Calculated properties

thortveitite-type Sc2Ge2O7, biaxially strained by +1.5% in the (100) plane; r2SCAN; volume 12.7 Å³ per atom
orthorhombic NbRhS4 in Pmn21, orthorhombic; r2SCAN+rVV10; shear modulus 23.5 GPa; Young's modulus 60.3 GPa; Poisson ratio 0.28; density 4.67 g/cm³; hydrostatic bulk modulus 35.0 GPa; universal anisotropy index 8.1
K2AcScSe4 in P2/m; r2SCAN+SOC; formation energy -1.94 eV per atom
tetragonal Y3Ni2Au in P4/mmm, tetragonal; r2SCAN; interband ε2 (0.5 eV) 32; interband ε2 (0.75 eV) 19; interband ε2 (1 eV) 14; interband ε2 (1.25 eV) 13; interband ε2 (1.5 eV) 10; interband ε2 (2 eV) 8.1
tetragonal Nb3ZnIn2 in P4/mmm, tetragonal, external pressure of 9 GPa; PBEsol (remark: doubtful); density of states within about 0.2 eV of the Fermi level 0.398 states/eV per atom
trigonal Ni2Be2P in P3m1, trigonal; r2SCAN; resistivity at 300 K of a square wire 8 nm wide in r2SCAN 20.0 μΩ cm
B1 SrO; HSE06 with independent particles, at long wavelengths; long-wave birefringence by independent particles on HSE06's bands 0.000; long-wave refractive index by independent particles on HSE06's bands 1.80; vs lab value: refractive index = 1.87 (average index)
monoclinic BaBi2O4 in C2/m, monoclinic, Bi(i); DD-RSH-CAM; transition level above valence band (+3/+1) 2.82 eV; transition level below conduction band (+3/+1) 1.72 eV
monoclinic Na2Mo3Te3O16 in C2, monoclinic; r2SCAN; electron density of states mass 17 m_e; effective density of conduction states at 300 K 1.8e+21 per cm³; distance to the next conduction band 0.00 eV; hole mass 1.7 m_e; hole density of states mass 2.2 m_e; effective density of valence states at 300 K 8.1e+19 per cm³
PrH2(111) [Fm-3m]/SnSb2Te4(0001) [R-3m] interface; r2SCAN+rVV10 (remark: this method failed a lab check: work of separation); work of separation 1.10 J/m²
monoclinic Rb2CrVS4 in C2/c, monoclinic; r2SCAN+rVV10 shifted to the HSE06 gap; refractive index at 589 nm (at 4° from c) 2.04; refractive index at 589 nm (nearly perpendicular to the bc plane) 2.11; refractive index at 589 nm (along b) 3.08
tetragonal BeIn2Se4 in I-42m, tetragonal; r2SCAN+rVV10; nearest neighbours (Be–Se) 2.25 Å; nearest neighbours (In–Se) 2.59 Å
orthorhombic GaVO4 in Cmcm, orthorhombic, H(i); r2SCAN with HSE06 band edges; emission width at 300 K (hole capture at charge 0) 0.68 eV
monoclinic Ba2Cu3F10 in C2/m, monoclinic; r2SCAN; magnetic moment 0.20 μB per atom
monoclinic Sc3Hf2TaN6 in C2/m, monoclinic; r2SCAN; bulk modulus 255 GPa
hexagonal Zr2InN in P63/mmc, hexagonal, V(In)×, In-rich conditions; r2SCAN; formation energy 2.65 eV
orthorhombic CaPbHf2O6 in Imm2, orthorhombic, biaxially strained by +3% in the (100) plane; r2SCAN; lowest optical phonon at the zone centre (negative if imaginary) -43.07 cm⁻¹; mean electronic relative permittivity 4.927; long-wavelength refractive index (mean over directions) 2.220
cubic Ni5PdS8 in F-43m, cubic; r2SCAN; interband ε2 (0.5 eV) 46; interband ε2 (0.75 eV) 34; interband ε2 (1 eV) 36; interband ε2 (1.25 eV) 32; interband ε2 (1.5 eV) 28; interband ε2 (2 eV) 16
Na2BaSi4 in Ima2; HSE06; theoretical least direct gap 1.68 eV; theoretical band gap with spin-orbit coupling 1.55 eV; density 2.68 g/cm³; energy above competing phases -3 meV/atom
monoclinic Cu2MgSiSeTe3 in Cm, monoclinic; r2SCAN; density 5.074 g/cm³; mean distance to the nearest neighbour 2.471 Å; lattice constant a 8.514 Å; lattice constant b 8.529 Å; lattice constant c 7.134 Å; β of the conventional cell 125.9 °
hexagonal AgAuIn2O4 in P-6m2, hexagonal; r2SCAN + SOC (remark: The undoped crystal's own electrons and holes change the coefficient by 10 μV/K or more up to 10²⁰ per cm³ at 300 K, up to 10²¹ at 600 K and up to 10²¹ at 900 K, and the second set's often at heavier doping and lower temperature too. Those values hang on the overlap, and on giving electrons and holes the same relaxation time. r2SCAN can close a real gap. HSE06 gives these bands a gap of 0.59 eV); undoped Seebeck coefficient (a, 300 K) 104 μV/K; undoped Seebeck coefficient (a, 600 K) 78 μV/K; undoped Seebeck coefficient (a, 900 K) 59 μV/K; undoped Seebeck coefficient (c, 300 K) -72 μV/K; undoped Seebeck coefficient (c, 600 K) -92 μV/K; undoped Seebeck coefficient (c, 900 K) -90 μV/K
MgGeN2 in I-42d, electrons; r2SCAN + SOC; Seebeck coefficient at 600 K (doping 1e+18 per cm³) -407 μV/K; Seebeck coefficient at 600 K (doping 1e+19 per cm³) -217 μV/K; Seebeck coefficient at 600 K (doping 1e+20 per cm³) -73 μV/K
triclinic CaZnV2O6 in P-1, triclinic; HSE06; theoretical band gap 2.47 eV
Ca4In2O in I41/amd; r2SCAN; colour CIELAB (L*) 76; colour CIELAB (a*) 2; colour CIELAB (b*) 2; colour CIELAB (C*) 3
trigonal ordered K1.5Na0.5SeO3 in P-3m1, trigonal; r2SCAN; electron density of states mass 1.9 m_e; effective density of conduction states at 300 K 6.6e+19 per cm³; distance to the next conduction band 0.73 eV; hole mass 11 m_e; hole density of states mass 10 m_e; effective density of valence states at 300 K 7.9e+20 per cm³
tetragonal HgInGaTe4 in I-4, tetragonal; r2SCAN shifted to the HSE06 gap + SOC; theoretical onset above band gap 0.14 eV; onset of direct absorption at 10 per μm 2.17 eV; direct absorption at 589 nm 8.4 per μm; efficiency of an ideal solar cell 0.5 μm thick by direct absorption 29.0 %
NiSbSe in Pmn21; LDA; formation energy -0.27 eV per atom
monoclinic Ag2ZnSiO4 in P21, monoclinic; r2SCAN; density-of-states mass of the electrons 0.40 mₑ; density-of-states mass of the holes 9.75 mₑ; electrons' least distance to the next band, among the states near their edge 3.07 eV; electron mass in the lightest direction 0.30 mₑ; electron mass in the heaviest direction 0.51 mₑ; distance from the electrons' edge to the other spin's 0.00 eV
tetragonal BaZr2As2 in I4/mmm, tetragonal; PET-MAD-S 1.6 (machine-learned potential); lowest optical phonon at the zone centre (negative if imaginary) 62.16 cm⁻¹
rhombohedral BaNi4O8 in R-3m, rhombohedral, inner-shell 1s electrons of O atoms, reference: IrO2, in space group 136; r2SCAN; initial state part of the shift -1.08 eV
C12H8Cl2FeN4 in P21/c; r2SCAN+rVV10; elastic constant (C46) 1.5 GPa
(110)-oriented tetragonal ZnNi2O4 surface in I41/a, tetragonal, Zn-terminated, with O beneath and, on the other side, O-terminated, with Ni2O2 beneath; r2SCAN; mean surface energy 1.18 J/m²; mean tensile surface stress averaged over directions 1.3 N/m